| crystal | space group | case | method | result |
|---|---|---|---|---|
| Zr3Ge | P42/n | at 300 K | DFT (r2SCAN) | median heat-carrier MFP 46 nm; median vg (heat carriers) 2.7 km s⁻¹; κ-weighted median phonon relaxation time 15 ps |
| K3AgF6 | P21/c | - | DFT (r2SCAN) | electron DOS effective mass 9.6 mₑ; CB effective density of states at room temperature 7.5e+20 cm⁻³; splitting between the lowest CB and the next like-spin CB 0.00 eV; exchange splitting between the conduction band minima of the two spin channels 4.44 eV; hole effective mass 13 mₑ; density-of-states mass md* for holes 14 mₑ |